## γ-Si3N4 [Fd-3m]
rev-vdW-DF2 results
unit cell volume (56 atoms): 469.8 Å³

## GeSiC [P3m1]
HSE12s results
unit cell volume: 83.69 Å³
number of formula units Z: 2

## Au2AgIn [P3m1]
LDA results
unit cell volume: 70.99 Å³
number of atoms in the cell: 4

## Cs2ZrPAs [Immm]
PBE results
unit cell volume: 413.8 Å³
number of atoms in the cell: 10

## CuH4TeO6 [C2]
PBE results
unit cell volume (Z = 2): 273.8 Å³

## NaSc3Ga4Zr2N10 [R3m]
r2SCAN results
unit cell volume (hexagonal axes): 714.0 Å³
number of formula units Z: 3

## Cd2BiPS6 [Cmc21]
PBEsol results
unit cell volume (40 atoms): 939.8 Å³

## CdN6 [C2]
PET-OMAD-S (machine-learned potential) results
unit cell volume (Z = 4): 413.1 Å³